DFT results

Compound & Space group & Method & Direct absorption onset at α = 10 μm⁻¹ [eV] & Direct contribution to the absorption coefficient at 589 nm [per μm] & Ideal solar cell efficiency η (thickness L = 0.5 μm, direct absorption) [%] \\
\hline
cubic Sr2CoNbO6 & Fm-3m & r²SCAN+U shifted to the HSE06 gap & 4.36 & 0.00 & 0.1 \\